Calculated properties

Within r²SCAN+U, the copper magnesium titanium oxide Cu2MgTiO4 (space group C2/m) (temperature: 300) is found to have a lattice thermal conductivity along c at 300 K by the Boltzmann equation in r2SCAN+U of 6.87 W/(m K).